Computed values

compound	space group	case	theory	remark	result
C6H14Cl2N8Sn	P21/c	-	r2SCAN+rVV10	-	EFG V_zz (Sn) -54.6 ×10²¹ V/m²; electric field gradient asymmetry η at the tin nucleus 0.06; EFG V_zz (Cl) 8.83 ×10²¹ V/m²; electric field gradient asymmetry η at the chlorine nucleus 0.37; size of the Cl NMR quadrupolar coupling C_Q 17.4 MHz; maximum chlorine nuclear quadrupole resonance (NQR) frequency 8.92 MHz
Al2Ru	No. 139	uniaxial strain ε = +2.25% along [001]	N12	-	lowest q = 0 optical phonon frequency ν_opt (minus sign if imaginary) 236.6 1/cm
HfU2Rb2Se6	No. 12	-	r2SCAN+rVV10	-	net magnetization 0.00 Bohr magnetons per atom
Mo3PtCuN	P213	-	r²SCAN	-	imaginary dielectric function ε_2 (interband only) at 0.5 eV 59; imaginary dielectric function ε_2 (interband only) at 0.75 eV 63; imaginary dielectric function ε_2 (interband only) at 1 eV 52; imaginary dielectric function ε_2 (interband only) at 1.25 eV 51; imaginary dielectric function ε_2 (interband only) at 1.5 eV 46; imaginary dielectric function ε_2 (interband only) at 2 eV 42
quartz (silica)	No. 154	complex of the silicon vacancy and an arsenic-on-silicon substitution	HSE	As_Si–v_Si(-5) can rearrange into a lower defect; the host may rearrange around As_Si–v_Si(-5); As_Si–v_Si(-5) may not be converged	metastable transition level (5−/4−) above E_v 6.50 eV; metastable transition level (5−/4−) below E_c 1.28 eV
Hg2SeTe	No. 156	-	r²SCAN	-	lowest q = 0 optical phonon frequency ν_opt (minus sign if imaginary) 15.68 1/cm
Rb2ZnSe2O6	No. 166	-	r²SCAN	-	formation energy per atom -1.43 eV per atom
FeTaSc2	No. 44	-	r2SCAN+rVV10	-	formation energy per atom 0.09 eV per atom